Crystal & Space group & Functional & Remark & Result \\
\hline
CrRe$_2$ & P$\bar{3}$m1 & DFT (PBEsol) & - & unit cell volume 41.14 Å³; number of formula units Z 1 \\
Sn5Nb3O12F & P63/m & DFT (r2SCAN) & - & unit cell volume (Z = 2) 726.6 Å³ \\
AuSiP & R3m & DFT (r2SCAN) & - & volume of the conventional unit cell (hexagonal axes, 9 atoms) 182.9 Å³ \\
B$_3$V$_3$N$_8$ & P$\bar{6}$ & PET-OMAD-S (machine-learned potential) & - & volume of the conventional unit cell (Z = 1) 133.4 Å³; volume per atom 9.530 Å³ \\
CdMg2Zn2S2Te3 & Cm & DFT (r2SCAN) & - & volume of the unit cell 550.3 Å³; number of formula units Z 2 \\
ZnCN$_2$ & R$\bar{3}$m & PBEsol+U & - & unit cell volume (hexagonal axes, Z = 3) 121.1 Å³ \\
V$_2$ScYO$_8$ & I$\bar{4}$m2 & DFT (PBEsol) & - & unit-cell volume (24 atoms) 297.8 Å³ \\
AgCoHf$_4$ & P4/mmm & DFT-LDA & - & unit cell volume (Z = 1) 107.0 Å³ \\
η-Mn$_3$N$_2$ & I4/mmm & SevenNet-0 (machine-learned potential) & not the ground state & unit cell volume 99.29 Å³; number of atoms in the cell 10 \\
AgSe2TaO7 & Cmcm & r2SCAN+D3(BJ) & - & conventional cell volume 606.8 Å³; number of atoms in the cell 44 \\
YB$_3$C$_3$ & R3m & SevenNet-l3i5 (machine-learned potential) & - & unit cell volume (hexagonal axes) 203.8 Å³; number of formula units Z 3 \\
Zn$_3$Hg$_2$MgO$_6$ & C2 & MACE-MPA-0+D3(BJ) (machine-learned potential) & - & unit-cell volume (24 atoms) 331.6 Å³; volume per atom 13.82 Å³ \\
YCu5O8Cl & Immm & DFT (r2SCAN) & - & unit-cell volume 379.5 Å³; number of atoms in the cell 30 \\
BaIrF6 & R-3 & DFT (r2SCAN) & - & conventional cell volume (hexagonal axes) 394.1 Å³; number of atoms in the cell 24; volume per atom 16.42 Å³ \\
CaTlIO$_6$ & P$\bar{3}$1c & DFT (r2SCAN) & - & unit cell volume (18 atoms) 251.6 Å³ \\
AlGaCu$_2$O$_4$ & P$\bar{3}$m1 & MACE-MPA-0 (machine-learned potential) & - & unit-cell volume 86.90 Å³; number of formula units Z 1; volume per atom 10.86 Å³ \\
Ga4As2Se3 & Imm2 & r2SCAN+rVV10 & - & unit cell volume (18 atoms) 429.7 Å³ \\
Cd$_4$Sr & I4/mmm & hybrid DFT (HSE06) & - & unit cell volume 275.4 Å³; number of atoms in the cell 10; volume per atom 27.54 Å³ \\
Nb$_2$Ta$_3$CN$_4$ & P3m1 & PET-OMat-S (machine-learned potential) & - & unit cell volume (Z = 1) 111.2 Å³ \\
Rh2AgZn3 & P4/mmm & DFT (PBEsol) & - & volume of the unit cell (6 atoms) 82.56 Å³; volume per atom 13.76 Å³ \\
GeBr$_2$ & Pmn2$_1$ & optB86b-vdW & - & conventional cell volume 177.1 Å³; number of formula units Z 2 \\
In$_2$SrAs$_2$ & P6$_3$/mmc & vdW-DF2 & - & cell volume 319.6 Å³; number of atoms in the cell 10 \\
L12 InNi$_3$ & - & PET-OMat-S (machine-learned potential) & - & cell volume V 51.99 Å³; number of formula units Z 1; volume per atom 13.00 Å³ \\
Zn$_4$WTi$_5$ & P4/mmm & DFT (r2SCAN) & - & unit-cell volume (Z = 1) 155.9 Å³ \\
Au & Im$\bar{3}$m & MS2 & - & cell volume V (2 atoms) 33.93 Å³ \\
PdAu$_4$FeSb & P4/mmm & MACE-MPA-0 (machine-learned potential) & not the ground state & unit-cell volume (7 atoms) 134.4 Å³ \\
SrSn5 & P6/mmm & DFT-LDA & - & unit cell volume 163.5 Å³; number of atoms in the cell 6; volume per atom 27.24 Å³ \\
TiPdMnSe$_4$ & Cm & DFT (r2SCAN) & - & cell volume (14 atoms) 282.5 Å³ \\
SnLa$_2$Ge & Pm & hybrid DFT (HSE06) & - & volume of the conventional unit cell 117.8 Å³; number of formula units Z 1 \\
Cd2P3Cl & C2/c & PET-OMat-S (machine-learned potential) & - & unit cell volume (24 atoms) 559.6 Å³; volume per atom 23.32 Å³ \\
ordered Na$_2$Al$_{0.5}$In$_{0.5}$I$_3$ & C2/m & r2SCAN+SOC & - & volume of the unit cell 866.1 Å³; number of atoms in the cell 24 \\
Pb3MgSe4 & P4/mmm & DFT (r2SCAN) & - & unit cell volume (Z = 1) 221.2 Å³ \\